DFT-r2SCAN run on MnIr2 in #63, (010) slab finished: surface energy = 2.05 J/m^2
DFT-r2SCAN run on Cu3NiO6 in #65, (221) slab finished: surface energy = 0.96 J/m^2
DFT-r2SCAN run on α-scandium, (10-12) slab finished: surface energy = 1.31 J/m^2
DFT-r2SCAN run on YAu3Si2 in C2/m, (010) surface, ending in YAu3Si2 over YAu3Si2 finished: surface energy = 1.16 J/m^2
DFT-r2SCAN run on alpha-dimagnesium tricarbide, (100) slab, 7.9 Å slab finished: surface energy = 1.54 J/m^2
DFT-r2SCAN run on Zr4NiP in #124, (001) slab, half a layer of NiP termination above 4 Zr finished: surface energy = 1.83 J/m^2
HSE12s run on Fe2PtNi in #166, (11-20) slab, 6.5 Å slab (remark: doubtful: it includes the strain energy of another functional's geometry) finished: surface energy = 1.34 J/m^2
DFT-r2SCAN run on MgAl10O16 in #8, (010) slab finished: surface energy = 1.85 J/m^2
DFT-r2SCAN run on Ba3SrSb2O9 in P-1, (2-10) surface finished: surface energy = 1.01 J/m^2
DFT-r2SCAN run on Ca3Pd15Ag2 in #65, (100) slab finished: surface energy = 1.32 J/m^2
DFT-r2SCAN run on InSn3 in P-6m2, (11-20) surface, 6.6 Å film (remark: doubtful: it includes the strain energy of another functional's geometry) finished: surface energy = 0.21 J/m^2
DFT-r2SCAN run on Zn2SnSiAs4 in #121, (110) slab, half a layer of Zn termination above As finished: surface energy = 0.90 J/m^2
DFT-r2SCAN run on beryllium diphosphide in #15, (001) slab, BeP termination above 2 P finished: surface energy = 1.53 J/m^2
DFT-r2SCAN run on BaTbCuSeS2 in #63, (131) slab finished: surface energy = 0.64 J/m^2
r²SCAN+rVV10 run on SrMg2Sb2 in #164, (0001) slab finished: surface energy = 0.66 J/m^2
r²SCAN+rVV10 run on DyAgTe2 in #113, (102) slab finished: surface energy = 0.59 J/m^2
PET-OMat-S (machine-learned potential) run on Sr3Au2Ga4 in C2/m, (110) surface, 8.3 Å film finished: surface energy = 0.60 J/m^2
PET-MAD-S 1.6 (machine-learned potential) run on La2Ir2Cu in Immm, (100) surface, 8.6 Å film finished: surface energy = 1.23 J/m^2
r²SCAN+SOC run on La3ZnAl3Si2 in #189, (10-10) slab, 18.7 Å slab (remark: doubtful: it includes the strain energy of another functional's geometry) finished: surface energy = 1.00 J/m^2
r²SCAN+rVV10 run on ordered In0.5Ga0.5Sb in #122, (101) slab, half a layer of Sb termination above Ga finished: surface energy = 0.75 J/m^2
DFT-r2SCAN run on KTlBiF6 in #7, (100) slab finished: surface energy = 0.23 J/m^2
DFT-r2SCAN run on CdGaSbS in #31, (110) slab finished: surface energy = 0.40 J/m^2
vdW-DF2 run on Zr2Ni4InGa in #164, (10-10) slab, 7.2 Å slab (remark: doubtful: it includes the strain energy of another functional's geometry) finished: surface energy = 1.57 J/m^2
DFT-r2SCAN run on Sc5Si3 in #193, (0001) slab, half a layer of Sc termination above Sc3Si3 finished: surface energy = 1.43 J/m^2